First-principles data

NaCeAuSe3 [P21/m] by r²SCAN+rVV10 -> net moment 0.04 μB/atom
trigonal Fe5Ge [P-3m1] by PBEsol -> net moment 1.64 μB/atom
tetragonal Pd3MnZr4 [P4/mmm] by r2SCAN -> net moment 0.00 μB/atom
tetragonal PbNi6Cr [P4/mmm] by AM05 -> net moment 0.22 μB/atom
orthorhombic RbNi4P3O12 [Pnnm] by r²SCAN+U -> net moment 0.20 μB/atom
monoclinic BiEu4I5 [C2/m] by r²SCAN+rVV10 -> net moment 0.00 μB/atom
rhombohedral OsDy6O12 [R-3] by r²SCAN+rVV10 (remark: 4f moments left out; the magnetic order is undecided) -> net moment 0.11 μB/atom
orthorhombic AmK2F6 [Immm] by r2SCAN -> net moment 0.00 μB/atom
trigonal Bi4As2S3 [P-3m1] by r²SCAN+rVV10 -> net moment 0.00 μB/atom
orthorhombic IrCo19Y4 [Cmmm] by r2SCAN -> net moment 1.31 μB/atom
tetragonal GaPd2Li [I4/mmm] by r2SCAN -> net moment 0.00 μB/atom
orthorhombic Co6Ir3MoNb2 [Pmmm], +2.4% biaxial strain in the (001) plane, other dimensions held by r2SCAN -> net moment 0.37 μB/atom
Tl2NpI4Br2 [C2/m] by r²SCAN+U -> net moment 0.00 μB/atom
orthorhombic NiPtRhMn [Pmmm] by r2SCAN -> net moment 1.26 μB/atom
CrBr3 [R-3] by r²SCAN+D3 (remark: D3 may have made this false) -> net moment 0.75 μB/atom; vs measured: saturation moment per atom 0.75 μB (BiI3 type, saturation magnetization, easy axis c)
monoclinic PtLa6As2S3 [C2/m] by r²SCAN+rVV10 -> net moment 0.04 μB/atom